First-principles data

Within rVV10, TaWS4 in Pmmn is found to have a unit cell volume of 231.9 Å³, a number of formula units Z of 2 and a volume per atom of 19.33 Å³.